Q: What does LDA give for CoPt2Ni3 (space group P-3m1)?
A: The total spin moment is 4.33 μB per formula unit.

Task: estimate the MGGAC result for CoPd4Ni2Au (space group P4mm) (remark: another spin order may be lower).
Answer: total spin moment 4.88 μB/formula unit

Task: estimate the HSE06 result for CsNaTe (space group P4/nmm).
Answer: total magnetization per formula unit 0.00 Bohr magnetons

Task: estimate the r2SCAN result for Zn3InAlN4 (space group Pc).
Answer: total magnetic moment 0.00 μB/formula unit

Q: What does r2SCAN give for LuPd2Bi (space group Fm-3m)?
A: The net moment is 0.00 μB/formula unit.

Task: estimate the r2SCAN+U result for andrémeyerite (BaFe2Si2O7).
Answer: net moment 0.00 μB/formula unit

Task: estimate the r2SCAN result for HfZrO2 (space group P321).
Answer: total magnetic moment 0.00 μB/formula unit

Q: What does PBE0 give for Mg3(BO3)2 (space group Pnnm)?
A: The magnetic moment per formula unit is 0.00 μB.